First-principles data

Formula & Space group & Theory & Result \\
\hline
monoclinic Pd$_{2}$Pt$_{8}$Zn & C2/m & DFT (r2SCAN) & EFG tensor eigenvalue V$_{zz}$ for Pd 0.97 ×10²¹ V/m²; η of the EFG at Pd 0.21; magnitude of e²qQ/h at the Pd site 15.4 MHz; highest ν$_{NQR}$(Pd) 4.59 MHz; EFG tensor eigenvalue V$_{zz}$ for Zn -1.10 ×10²¹ V/m²; η of the EFG at Zn 0.06 \\
tetragonal Ag$_{2}$ZnSn & P4/mmm & DFT (r2SCAN) & EFG tensor eigenvalue V$_{zz}$ for Ag 2.19 ×10²¹ V/m²; η of the EFG at Ag 0.00; EFG tensor eigenvalue V$_{zz}$ for Zn -1.67 ×10²¹ V/m²; η of the EFG at Zn 0.00; magnitude of e²qQ/h at the Zn site 4.93 MHz; highest ν$_{NQR}$(Zn) 1.48 MHz \\